{"formula": "tetragonal CdAu3", "sg": "I4/mmm, tetragonal", "case": "on the lattice of Au3In", "xc": "PBEsol", "theoretical band gap [eV]": 0.0}
{"formula": "bixbyite In2O3", "case": "pair made of C incorporated on the O sublattice and C incorporated on the O sublattice (C_{O}–C_{O})", "xc": "HSE06", "remark": "C_O–C_O(+8) is lower with its parts further apart; C_O–C_O(+8) may not be converged; a level of C_O–C_O may be missing", "metastable transition level above valence band (+8/+7) [eV]": 0.62, "metastable transition level below conduction band (+8/+7) [eV]": 1.98}
{"formula": "monoclinic Dy2Na3SbTe6", "sg": "C2/m, monoclinic", "xc": "r²SCAN+rVV10 shifted to the HSE06 gap", "refractive index at 589 nm (perpendicular to the ab plane)": 3.18, "refractive index at 589 nm (along b)": 3.74, "refractive index at 589 nm (along a)": 3.77}
{"formula": "monoclinic BiSbTe3", "sg": "C2/m, monoclinic", "xc": "HSE06", "theoretical least direct gap [eV]": 1.05}
{"formula": "monoclinic PtK2F8", "sg": "C2/m, monoclinic", "xc": "r2SCAN", "energy above hull [meV/atom]": 37, "cohesive energy [eV/atom]": 3.24, "density [g/cm³]": 3.58, "formation energy with spin-orbit coupling [eV/atom]": -1.960}
{"formula": "Os/ZnSe (001) interface", "xc": "r2SCAN", "interface energy [J/m²]": 2.36}
{"formula": "AcSnRuO6", "sg": "P-31c", "xc": "r2SCAN", "sizes of spin moments (with spin-orbit coupling, Ru) [μB]": 1.59}
{"formula": "wurtzite AlAs", "sg": "P63mc", "xc": "r2SCAN", "powder d [pm/V]": 13.2, "largest d with pump and harmonic polarised alike [pm/V]": 26.7, "Miller ratio [pm/V]": 0.035}
{"formula": "monoclinic SnMnF4", "sg": "C2, monoclinic", "xc": "r²SCAN+U+rVV10", "mean electron mass [electron masses]": 1.20}
{"formula": "rhombohedral Au2GeSb", "sg": "R-3m, rhombohedral", "xc": "r2SCAN", "density of states within about 0.2 eV of the Fermi level [states/eV per atom]": 0.404, "mean Fermi velocity [10⁵ m/s]": 10.70}
{"formula": "orthorhombic Zn2Ag9Sc3", "sg": "Immm, orthorhombic", "xc": "r2SCAN", "mean Bader charge (Sc) [e]": 1.59, "mean Bader charge (Ag) [e]": -0.57, "mean Bader charge (Zn) [e]": 0.18}
{"formula": "Mn2Ga2Se5", "case": "sheet, two layers, parallel, Se over Se", "xc": "rVV10", "net moment [μB per atom]": 1.0}